Calculated properties

When AlAu14Mn (P4/mmm) is calculated with r²SCAN, the energy above hull (E_hull) is 22 meV atom⁻¹, the cohesive energy per atom is 3.53 eV atom⁻¹, the density of states at the Fermi level is 0.31 per eV per atom, the Sommerfeld constant without mass enhancement is 11.7 mJ/(mol K²), the volumetric mass density is 17.12 g/cm^3 and the formation energy with SOC is -0.112 eV atom⁻¹. When Pu3Br3F5 (P-62m) is calculated with r2SCAN+rVV10, the energy above hull (E_hull) is 116 meV atom⁻¹, the cohesive energy per atom is 5.01 eV atom⁻¹, the density of states at the Fermi level is 0.84 per eV per atom, the Sommerfeld constant without mass enhancement is 21.8 mJ/(mol K²), the volumetric mass density is 6.62 g/cm^3 and the formation energy with SOC is -3.138 eV atom⁻¹. When La2Ir2Ag (Immm) is calculated with r²SCAN, the energy above hull (E_hull) is 57 meV atom⁻¹, the cohesive energy per atom is 5.60 eV atom⁻¹, the density of states at the Fermi level is 0.61 per eV per atom, the Sommerfeld constant without mass enhancement is 7.25 mJ/(mol K²), the volumetric mass density is 11.22 g/cm^3 and the formation energy with SOC is -0.584 eV atom⁻¹. We ran r2SCAN+rVV10 on PbBa4SeBr2 (P2/m) and found that its energy above hull (E_hull) is 58 meV atom⁻¹, its cohesive energy per atom is 3.99 eV atom⁻¹, its density of states at the Fermi level is 0.22 per eV per atom, its Sommerfeld constant without mass enhancement is 4.24 mJ/(mol K²), its volumetric mass density is 5.20 g/cm^3 and its formation energy with SOC is -1.791 eV atom⁻¹. We ran r²SCAN on WFePt4 (P4/mmm) and found that its energy above hull (E_hull) is 24 meV atom⁻¹, its cohesive energy per atom is 6.20 eV atom⁻¹, its density of states at the Fermi level is 0.58 per eV per atom, its Sommerfeld constant without mass enhancement is 8.22 mJ/(mol K²), its volumetric mass density is 19.02 g/cm^3 and its formation energy with SOC is -0.281 eV atom⁻¹. We ran r²SCAN on Nb6P2N (C2/m) and found that its energy above hull (E_hull) is 67 meV atom⁻¹, its cohesive energy per atom is 6.48 eV atom⁻¹, its density of states at the Fermi level is 0.46 per eV per atom, its Sommerfeld constant without mass enhancement is 9.72 mJ/(mol K²) and its volumetric mass density is 7.77 g/cm^3. We ran r²SCAN on V3MoMn2 (P4/mmm) and found that its energy above hull (E_hull) is 26 meV atom⁻¹, its cohesive energy per atom is 4.52 eV atom⁻¹, its density of states at the Fermi level is 0.37 per eV per atom, its Sommerfeld constant without mass enhancement is 5.22 mJ/(mol K²) and its volumetric mass density is 7.25 g/cm^3. We ran r²SCAN on Zn3Pt2IrLa3 (P-62m) and found that its energy above hull (E_hull) is 10 meV atom⁻¹, its cohesive energy per atom is 4.72 eV atom⁻¹, its density of states at the Fermi level is 0.60 per eV per atom, its Sommerfeld constant without mass enhancement is 12.87 mJ/(mol K²), its volumetric mass density is 10.22 g/cm^3 and its formation energy with SOC is -0.843 eV atom⁻¹. When Ir2Mg9Sr (I41/amd) is calculated with r²SCAN, the energy above hull (E_hull) is 32 meV atom⁻¹, the cohesive energy per atom is 2.86 eV atom⁻¹, the density of states at the Fermi level is 0.41 per eV per atom, the Sommerfeld constant without mass enhancement is 11.6 mJ/(mol K²), the volumetric mass density is 4.45 g/cm^3 and the formation energy with SOC is -0.227 eV atom⁻¹. We ran r²SCAN on CaYbC2Br (P-1) and found that its energy above hull (E_hull) is 46 meV atom⁻¹, its cohesive energy per atom is 5.01 eV atom⁻¹, its density of states at the Fermi level is 0.47 per eV per atom, its Sommerfeld constant without mass enhancement is 5.50 mJ/(mol K²), its volumetric mass density is 5.39 g/cm^3 and its formation energy with SOC is -0.871 eV atom⁻¹. We ran r2SCAN+U on NbNiSr2O6 (C2/m) and found that its energy above hull (E_hull) is 9 meV atom⁻¹, its density of states at the Fermi level is 0.14 per eV per atom, its Sommerfeld constant without mass enhancement is 3.2 mJ/(mol K²) and its volumetric mass density is 5.81 g/cm^3. When Pt2Ag3 (Pm) is calculated with r²SCAN, the energy above hull (E_hull) is 39 meV atom⁻¹, the cohesive energy per atom is 4.02 eV atom⁻¹, the density of states at the Fermi level is 0.44 per eV per atom, the Sommerfeld constant without mass enhancement is 5.20 mJ/(mol K²), the volumetric mass density is 14.54 g/cm^3 and the formation energy with SOC is -0.015 eV atom⁻¹. When Mo5W2V (I4/mmm) is calculated with r²SCAN, the energy above hull (E_hull) is 7 meV atom⁻¹, the cohesive energy per atom is 6.15 eV atom⁻¹, the density of states at the Fermi level is 0.47 per eV per atom, the Sommerfeld constant without mass enhancement is 8.96 mJ/(mol K²), the volumetric mass density is 12.09 g/cm^3 and the formation energy with SOC is -0.052 eV atom⁻¹. When Na4NiIn3O8 (R-3m) is calculated with r2SCAN+U, the energy above hull (E_hull) is 48 meV atom⁻¹, the density of states at the Fermi level is 0.18 per eV per atom, the Sommerfeld constant without mass enhancement is 6.9 mJ/(mol K²) and the volumetric mass density is 5.47 g/cm^3. We ran r²SCAN on W3V4Nb2 (P-3m1) and found that its energy above hull (E_hull) is 70 meV atom⁻¹, its cohesive energy per atom is 6.18 eV atom⁻¹, its density of states at the Fermi level is 1.16 per eV per atom, its Sommerfeld constant without mass enhancement is 24.57 mJ/(mol K²), its volumetric mass density is 11.49 g/cm^3 and its formation energy with SOC is -0.013 eV atom⁻¹. When Zn4RhBa2 (I4/mmm) is calculated with r²SCAN, the energy above hull (E_hull) is 85 meV atom⁻¹, the cohesive energy per atom is 2.45 eV atom⁻¹, the density of states at the Fermi level is 0.63 per eV per atom, the Sommerfeld constant without mass enhancement is 10.29 mJ/(mol K²) and the volumetric mass density is 5.30 g/cm^3.